Computed values

| Formula | Symmetry | System | Theory | Result | observed |
|---|---|---|---|---|---|
| TiO$_{2}$(001) surface | Pnma | 4.5 Å thin film | HSEsol | conduction band minimum below the vacuum level 3.80 eV | TiO2 (rutile, P42/mnm): surface electron affinity = 3.9 eV (approximate) |
| Sr$_{5}$Si$_{3}$ | I4/mcm | - | HSE06 + spin-orbit coupling | electrical conductivity per relaxation time σ/τ of the undoped material at 300 K 14 ×10¹⁸ per Ω m s; electrical conductivity per relaxation time σ/τ of the undoped material at 600 K 18 ×10¹⁸ per Ω m s; electrical conductivity per relaxation time σ/τ of the undoped material at 900 K 23 ×10¹⁸ per Ω m s | - |
| GaAg3 | Pm-3m | - | OFR2 | E$_{f}$ 0.01 eV/atom | - |
| CuGa$_{3}$P$_{2}$Se$_{2}$ | P-4m2 | - | PBEsol | V/N 20.8 Å^3/atom | - |
| Li$_{4}$ZnBr$_{6}$ | Cc | - | r2SCAN+rVV10 shifted to the HSE06 gap | refractive index n (λ → ∞) 1.75; optical permittivity ε$_{opt}$ 3.06; index of refraction n for 589 nm light 1.78; long-wavelength Δn 0.016; birefringence at a wavelength of 589 nm 0.018; Abbe coefficient 35 | - |
| Pm-3m SrMg(100) with a P6$_{3}$/mmc Sm(0001) overlayer | - | - | r2SCAN+rVV10 | work of separation (WoS) 1.63 J/m^2; smallest cross-interface atomic separation 3.13 Å; contact potential difference 0.09 eV | - |
| LaLiSe2 | R-3m | - | HSE06 | calculated minimum direct band gap 3.21 eV; calculated fundamental gap including spin–orbit effects 2.33 eV | - |
| chalcopyrite MgSiP$_{2}$ | - | - | r2SCAN shifted to the HSE06 gap | real part of the refractive index at 589 nm with the electric field perpendicular to c 2.99; refractive index n in the crystallographic c direction at λ = 589 nm 3.04 | - |
| AuAg | P2$_{1}$/m | - | PBEsol | near-Fermi-level density of states (DOS, window half-width ≈ 0.2 eV) 0.260 states/eV per atom; mean Fermi velocity ⟨v$_{F}$⟩ 11.57 10⁵ m/s | - |
| Au$_{2}$GaBr$_{6}$ | C2/c | - | r2SCAN+rVV10 | calculated fundamental gap including spin–orbit effects 0.00 eV | - |
| NbPt2Se3Te3 | Cm | - | HSE06 | near-Fermi-level density of states (DOS, window half-width ≈ 0.4 eV) 0.335 states/eV per atom | - |
| BiSbClF$_{7}$ | P-1 | - | HSE06 | calculated minimum direct band gap 5.26 eV; mass density 3.52 g cm⁻³ | - |